Calculated properties

compound	symmetry	system	functional	result
Ga6PAs3Sb2	No. 115	-	DFT (PBEsol)	enthalpy of formation -0.2 eV atom⁻¹
Be2Ge2AsP3	No. 5	valence-band holes	HSE06 + spin-orbit coupling	Seebeck coefficient at 300 K and a carrier concentration of 1e+18 cm⁻³ 428 uV/K; Seebeck coefficient at 300 K and a carrier concentration of 1e+19 cm⁻³ 248 uV/K; Seebeck coefficient at 300 K and a carrier concentration of 1e+20 cm⁻³ 115 uV/K; Seebeck coefficient at 300 K and a carrier concentration of 1e+21 cm⁻³ 38 uV/K
NaFe4Sb12 skutterudite	-	-	r2SCAN meta-GGA	density of states at the Fermi level with spin-orbit coupling 0.36 per eV per atom
TiTa2Se4	No. 12	-	r2SCAN meta-GGA	volume magnetization μ0M 0.11 T; spin polarization at the Fermi level 36 %
HfTa3C4	No. 221	-	r2SCAN meta-GGA	mass per unit volume 14.02 g/cc; energy above the lowest-energy combination of other phases 11 meV/atom; cohesive energy Ec 8.39 eV atom⁻¹; total DOS at the Fermi energy 0.27 per eV per atom
RbAgGe2	No. 123	-	DFT (PBEsol)	lowest zone-center optical phonon frequency (negative if imaginary) -33.67 1/cm
Tl8S3I2	No. 12	-	r²SCAN+rVV10	occupied I 5p band center relative to the valence band maximum -2.33 eV
CaPt4P2	P42/mnm	-	r2SCAN meta-GGA	density of states at the Fermi level with spin-orbit coupling 0.40 per eV per atom; SOC-corrected cohesive energy 4.94 eV atom⁻¹